Ba3MgTa2S9 [P-3m1] by HSE06 -> mean electron effective mass 0.29 m_e
Ti3Ni3PtP4 [Cm] by BEEF-vdW -> mean electron effective mass 1.82 m_e
full-Heusler Sr2AuBi by r²SCAN+rVV10 -> mean electron effective mass 0.15 m_e
BaGaAlS4 [P4/nbm] by rev-vdW-DF2 -> mean electron effective mass 0.38 m_e
SrCF [C2/m] by r²SCAN -> mean electron effective mass 0.87 m_e
AgBi2NbO6 [P2_1/c] by r²SCAN -> mean electron effective mass 0.53 m_e
BaDyCuTe3 [Cmcm] by r²SCAN+rVV10 -> mean electron effective mass 0.49 m_e
Li3PO4 [I-42m] by r²SCAN+D3(BJ) -> mean electron effective mass 0.61 m_e
Na2Ta2(P2O7)3 [P6_3/m] by r²SCAN -> mean electron effective mass 2.10 m_e
Rb2SrZn2S4 [C2/m] by r²SCAN+rVV10 -> mean electron effective mass 0.31 m_e
Ba3MnTi2O9 [P6_3mc] by r²SCAN+U -> mean electron effective mass 14.00 m_e
PdB2O4 [I-42d] by r²SCAN -> mean electron effective mass 1.30 m_e
CdS [R3m], under 6 GPa by r²SCAN -> mean electron effective mass 0.17 m_e; vs measured: CdS (phase not stated) at ambient pressure: electron mass 0.21 m_e (averaged effective mass)
NaBa3TaO6 [R-3c] by r²SCAN -> mean electron effective mass 1.00 m_e
K2BeO2 [P2_1/c] by r²SCAN -> mean electron effective mass 0.48 m_e
MnV3(PO4)4 [Pm] by r²SCAN+U -> mean electron effective mass 6.20 m_e
Pb2AlNbO6 [Fm-3m] by r²SCAN (remark: doubtful) -> mean electron effective mass 0.67 m_e
Dion–Jacobson CsLaTa2O7 by r²SCAN -> mean electron effective mass 0.57 m_e
PbZn5Te6 [P3m1] by LDA -> mean electron effective mass 0.69 m_e
PbPaF7 [P2_1/m] by r²SCAN -> mean electron effective mass 44.00 m_e
Tl2GaPaF8 [I-4m2] by r²SCAN -> mean electron effective mass 40.00 m_e
CuAgAl2Te4 [P1] by r²SCAN -> mean electron effective mass 0.14 m_e
Bi3AsSe6 [R3m] by r²SCAN+D3(BJ) -> mean electron effective mass 0.22 m_e
Cs2NaBrF6 [I4/mmm] by r²SCAN -> mean electron effective mass 3.60 m_e